Task: estimate the r2SCAN result for MoNbZr [Imma, No. 74].
Answer: unit-cell volume (12 atoms) 230.0 Å³ and volume per atom 19.17 Å³

Task: estimate the rev-vdW-DF2 result for In2Se3S2 [Cm, No. 8].
Answer: unit-cell volume (Z = 2) 360.4 Å³

Q: What does PET-MAD-S 1.6+D3(BJ) (machine-learned potential) give for ThCs2I6 [P-3m1, No. 164]?
A: The unit-cell volume is 422.6 Å³, the number of atoms in the cell is 9 and the volume per atom is 46.96 Å³.

Task: estimate the HSE06+D3 result for BiNaSeS [Cc, No. 9].
Answer: unit-cell volume (16 atoms) 380.8 Å³

Task: estimate the optPBE-vdW result for Pd2K4S5O [Cm, No. 8].
Answer: unit-cell volume 531.3 Å³, number of formula units Z 2 and volume per atom 22.14 Å³

Q: What does PET-MAD-S 1.6 (machine-learned potential) give for Al2RhRu3Ti2 [I-4m2, No. 119]?
A: The unit-cell volume (Z = 2) is 222.0 Å³.

Q: What does LDA give for CdPbTe2 [R-3m, No. 166]?
A: The unit-cell volume (hexagonal axes) is 350.7 Å³ and the number of atoms in the cell is 12.

Q: What does r2SCAN give for Zn2AuMn [I-4m2, No. 119]?
A: The unit-cell volume is 120.4 Å³, the number of formula units Z is 2 and the volume per atom is 15.05 Å³.

Task: estimate the EAM (force field) result for Pt3Fe2Mo [P4/mmm, No. 123].
Answer: unit-cell volume (6 atoms) 82.78 Å³ and volume per atom 13.80 Å³

Task: estimate the mBEEF result for RuLa2Ca2 [P4/mmm, No. 123].
Answer: unit-cell volume 178.5 Å³ and number of atoms in the cell 5

Q: What does r2SCAN+rVV10 give for Al4AgNaK2S8 [P212121, No. 19]?
A: The unit-cell volume (64 atoms) is 1440 Å³.

Task: estimate the PBEsol result for BaSrNI [P63mc, No. 186].
Answer: unit-cell volume (8 atoms) 225.9 Å³

Task: estimate the PBE result for WTiN2 [R-3m, No. 166].
Answer: unit-cell volume (hexagonal axes) 118.7 Å³, number of formula units Z 3 and volume per atom 9.889 Å³

Task: estimate the PBEsol+D3(BJ) result for Mg2SiO4 [Fd-3m, No. 227].
Answer: unit-cell volume (56 atoms) 521.2 Å³

Task: estimate the PBEsol result for AlGaBAs2P [C2, No. 5] (remark: doubtful: it relaxed to a cell whose proportions differ from the given one's by over 8%).
Answer: unit-cell volume 447.4 Å³, number of atoms in the cell 24 and volume per atom 18.64 Å³

Task: estimate the PET-OMat-S+D3(BJ) (machine-learned potential) result for SnHfS4 [P-3m1, No. 164].
Answer: unit-cell volume 132.4 Å³ and number of formula units Z 1